DFT results

At the TPSS level, CdIn2SnO6 (R3) shows a calculated largest gap near E_F of 1.083 eV and a calculated ε(lowest unoccupied) − ε(highest occupied) of 1.083 eV.

At the GGA-PBEsol level, a neutral missing O atom (3-fold site) in CsFeMo2O8 (P-3m1) (36-atom supercell) (remark: not the ground state) shows a calculated largest gap near E_F of 0.724 eV and a calculated ε(lowest unoccupied) − ε(highest occupied) of 0.000 eV.